Formula	Space group	Method	Result
AlGaS2Te	P4_3	DFT (r2SCAN)	cell volume 516.6 Å³; number of formula units Z 4
BaCuInS3	Cmcm	DFT (r2SCAN)	volume of the conventional unit cell (Z = 4) 533.3 Å³; volume per atom 22.22 Å³
SrCoCl4	I4_1/a	r2SCAN+U+rVV10	cell volume (24 atoms) 599.3 Å³; volume per atom 24.97 Å³
Ba3SrTa4Ir4	I4mm	DFT (PBEsol)	conventional cell volume 622.1 Å³; number of formula units Z 2